Simulation summary

When cubic LiSc₂Os in No. 225 is calculated with PBEsol, the ξ0 (clean limit) is 3950 nm, the product λ⟨ω²⟩ of EPC constant and mean square phonon frequency is 214 meV², the London penetration depth λL in the clean limit is 53 nm and the electron-phonon-coupling-weighted log-average phonon energy is 17.5 meV. When hexagonal Ca₂GaAlSi₂ in No. 187 is calculated with PBEsol, the ξ0 (clean limit) is 200 nm, the product λ⟨ω²⟩ of EPC constant and mean square phonon frequency is 205 meV², the superconducting gap variation over the Fermi surface is 74 %, the London penetration depth λL in the clean limit is 81 nm and the electron-phonon-coupling-weighted log-average phonon energy is 12.6 meV. We ran PBEsol on tetragonal Zr₂PdH₂ in No. 139 and found that its ξ0 (clean limit) is 173 nm, its product λ⟨ω²⟩ of EPC constant and mean square phonon frequency is 902 meV², its superconducting gap variation over the Fermi surface is 47 %, its London penetration depth λL in the clean limit is 51 nm and its electron-phonon-coupling-weighted log-average phonon energy is 12.6 meV. When tetragonal molybdenum monoboride is calculated with PBEsol, the ξ0 (clean limit) is 1331 nm, the product λ⟨ω²⟩ of EPC constant and mean square phonon frequency is 634 meV², the London penetration depth λL in the clean limit is 42 nm and the electron-phonon-coupling-weighted log-average phonon energy is 31.9 meV.